Cu2ZnSiS4 (Pmn21) was studied in r2SCAN meta-GGA, where its unit-cell volume (Z = 2) equals 286.4 Å³. frankdicksonite (barium difluoride) was studied in DFT (PBE), where its conventional cell volume (12 atoms) equals 247.5 Å³.